Within r2SCAN meta-GGA, Ba2ZnHfS5 (space group Cmc21) is found to have a refractive index for light polarized along the a axis of 2.505, a n (E ∥ b) of 2.379 and a refractive index for light polarized along the c axis of 2.275. MgIn2TiO6 (space group R3) was studied in r2SCAN meta-GGA, where its highest polar longitudinal optical phonon frequency equals 707 cm-1.